First-principles data

Cu$_{2}$HgZn$_{2}$Si$_{2}$Te$_{8}$ (space group P-4, tetragonal) was studied in hybrid DFT (HSE06), where its total magnetic moment equals 0.00 μB/formula unit.
Bi$_{4}$Te$_{3}$Se$_{3}$ (space group R3m, rhombohedral) was studied in vdW-DF-cx, where its magnetic moment per formula unit equals 0.00 μB.
Within PBEsol+SOC, Ca$_{2}$Co$_{3}$As$_{4}$ (space group P4mm, tetragonal) (remark: another spin order may be lower) is found to have a net magnetisation of 0.86 μB per formula unit.
Within DFT (r2SCAN), BaY2NiO5 (space group Immm) is found to have a magnetic moment of 0.00 μB per formula unit.
ZrNiAs (space group Pnma, orthorhombic) was studied in DFT-PBE, where its net moment m per formula unit equals 0.00 Bohr magnetons.
Within DFT (r2SCAN), NiPt2 (space group Cmmm) (remark: another spin order may be lower) is found to have a net magnetic moment of 1.55 μB per formula unit.
NbVNi$_{3}$ (space group Cmcm, orthorhombic) was studied in DFT (r2SCAN), where its magnetic moment equals 0.00 μB/formula unit.
CaAuH (space group P4/nmm, tetragonal) was studied in DFT (r2SCAN), where its net magnetic moment equals 0.00 μB/formula unit.